Calculations on Pb substituting for Ag in chalcopyrite AgInS2 in I-42d (1 in 8) with PBE+D3(BJ) (remark: doubtful: it includes the strain energy of another functional's geometry) yield a ΔE_sub of 0.67 eV.

With PBEsol, we obtain for tetragonal Al₃CoNiRu in P4mm an electronic DOS in a window of about ±0.2 eV centered on the Fermi energy of 0.401 states/eV per atom, a G_H of 110.2 GPa, a Hill Young's modulus E_H of 277.3 GPa, a single-crystal elastic constant C11 of 291.7 GPa, a single-crystal elastic constant C12 of 145.9 GPa and a single-crystal elastic constant C13 of 128.4 GPa.